Compound, Symmetry, System, Functional, Remark, Result
B₂S₂O₉, "C2, monoclinic", -, r²SCAN+rVV10, -, NN B–O separation 1.38 Å; NN S–O separation 1.41 Å
ScCo₂Ni₄, "I4/mmm, tetragonal", -, r²SCAN, -, interband contribution to ε2 at 0.5 eV 92; interband contribution to ε2 at 0.75 eV 68; interband contribution to ε2 at 1 eV 51; interband contribution to ε2 at 1.25 eV 39; interband contribution to ε2 at 1.5 eV 31; interband contribution to ε2 at 2 eV 25
NaCrPo₂, "P-3m1, trigonal", -, r²SCAN+rVV10, -, "unsigned on-site spin magnetic moment (Cr, w/ SOC) 3.50 μ_B; unsigned on-site spin magnetic moment (Po, w/ SOC) 0.15 μ_B; total spin magnetization with SOC 3.22 μB per formula unit"
anatase (TiO₂), -, F-N pair (F_{O}–N_{O}), r²SCAN, F_O–N_O(+6) has rearranged away from the named sites; F_O–N_O(+6) may not be converged, metastable (7+/6+) level relative to the valence band maximum -0.27 eV; metastable (6+/5+) level relative to the valence band maximum 1.36 eV
FeVMoO₇, "P-1, triclinic", -, r²SCAN+U, -, heat of formation -2.00 eV atom⁻¹
cubic double perovskite Ba₂ScOsO₆, -, -, r²SCAN, -, heat of formation -2.79 eV atom⁻¹
BaSr₂As₂, "P-3m1, trigonal", -, r²SCAN+rVV10, -, cell volume per atom 35.8 Å³ per atom
half-Heusler MgCuBi, "F-43m, cubic", -, r²SCAN + spin-orbit coupling, "The undoped crystal's own electrons and holes change the coefficient by 10 μV/K or more up to 10²¹ per cm³ at 300 K, up to 10²¹ at 600 K and up to 10²¹ at 900 K, and the second set's often at heavier doping and lower temperature too. Those values, of which some even have their sign reversed, hang on the overlap, and on giving electrons and holes the same relaxation time. r2SCAN can close a real gap. HSE06 gives these bands no gap", intrinsic thermopower at room temperature with a scattering rate proportional to the density of states -2 μV K⁻¹; intrinsic thermopower at 600 K with a scattering rate proportional to the density of states -4 μV K⁻¹; intrinsic thermopower at 900 K with a scattering rate proportional to the density of states -6 μV K⁻¹
Ca₂AlCrO₅, "Ima2, orthorhombic", -, r²SCAN, -, net magnetization 0.00 Bohr magnetons per atom
InGaSTe, "P-3m1, trigonal", "atomically thin sheet, 1 layer", HSE06+D3, doubtful, surface EA 4.63 eV
SrCaCl₂F₂, "P4/nmm, tetragonal", -, HSE, -, calculated minimum vertical gap between the valence and conduction bands 6.95 eV
ScZrRh₂, "Fm-3m, cubic", -, RPA@r²SCAN, -, heat of formation -0.89 eV atom⁻¹
MoBrCl3, P-1, -, r²SCAN+U+rVV10, -, hole effective mass at 12° from [111] 2.9 m_0; hole effective mass at 4° from [11−1] 7.3 m_0; hole effective mass at 9° from [1−10] 39 m_0
Ba₃Sr₅Ti₈O₂₄, "P4/mmm, tetragonal", -, r²SCAN, -, electron DOS mass mde 2.4 m_0; electron effective density of states (Nc) at room temperature 9.6e+19 cm⁻³; CB1–CB2 separation 0.00 eV; hole effective mass 1.9 m_0; hole density-of-states effective mass 5.7 m_0; Nv at room temperature 3.4e+20 cm⁻³
Zr5InSb2, I4/mcm, -, r²SCAN, -, volume-specific absorption cross-section σ_abs/V of a small sphere in H₂O (400–700 nm) 17 μm²/μm³; volume-specific absorption cross-section σ_abs/V of a small sphere in H₂O (700–1350 nm) 5.9 μm²/μm³
Pd₆S, "P-31c, trigonal", -, r²SCAN, -, rigidity modulus 31.7 GPa; E 89.0 GPa; Poisson's ratio (μ) 0.40; calculated density 10.4 g/cm^3; inverse volume compressibility 152 GPa; universal anisotropy index (5G_V/GR + KV/KR − 6) 2.8
YAuBi2, I4/mmm, -, r²SCAN+rVV10, -, volume-specific absorption cross-section σ_abs/V of a small sphere in H₂O (400–700 nm) 12 μm²/μm³; volume-specific absorption cross-section σ_abs/V of a small sphere in H₂O (700–1350 nm) 3.3 μm²/μm³
Li₄Nb₃TeO₁₂, "P1, triclinic", -, r²SCAN, -, calculated energy band gap 0.00 eV
Cd₄BeSe₅, "I-4, tetragonal", "Se vacancy defect (v_{Se}), site 2c at 0 0.5 0.25", DD-RSH-CAM, -, (2+/0) level relative to the valence band maximum 1.46 eV; (2+/0) level's depth below the conduction band minimum 0.99 eV
BeCd₄SeTe₄, "Imm2, orthorhombic", -, GGA-PBEsol, doubtful, static relative permittivity 12.6
La₄Se₃SPo₂, "Cm, monoclinic", -, r²SCAN, -, static relative permittivity 16.5
LiMnHP2O7, P-1, -, HSE, -, calculated minimum vertical gap between the valence and conduction bands 5.45 eV
Sr₃CaPt₄Ga₂, "C2, monoclinic", -, GGA-PBEsol, -, heat of formation -0.84 eV atom⁻¹
Ag2TeCl6, R-3, +1% biaxial strain in the (11-20) plane, r²SCAN+D3(BJ), -, c-axis lattice parameter 17.22 Å; calculated density 4.064 g/cm^3; mean nearest-neighbour (NN) spacing 2.580 Å; minimum first-shell coordination distance d_min of Cl 2.558 Å; maximum distance from Cl to its first-shell neighbors 2.930 Å; relative change in the (11-20) interplanar spacing -0.814 %